Computed values

LDA (VWN) predicts that Fe<sub>2</sub>CrCSn (P4/mmm, #123) (remark: another spin order may be lower) has a total spin moment per formula unit of 2.24 μB.
DFT-r2SCAN gives rubidium metaphosphate (Pbcm, #57) a total spin moment per formula unit of 0.00 μB.
DFT-r2SCAN gives Zr<sub>3</sub>NbC<sub>4</sub> (Cmmm, #65) a total spin moment per formula unit of 0.00 μB.
DFT-r2SCAN predicts that Sr<sub>8</sub>Pd<sub>23</sub>RuO<sub>32</sub> (I-4m2, #119) (remark: the magnetic order is undecided) has a total spin moment per formula unit of 1.94 μB.